Calculated properties

calcite-type InBO3 (R-3c) by DFT (r2SCAN) → elastic constant (C11) 337 GPa, elastic constant (C12) 143 GPa, elastic constant (C13) 119 GPa, elastic constant (C33) 199 GPa, elastic constant (C44) 72.3 GPa, elastic constant (C14) 22.3 GPa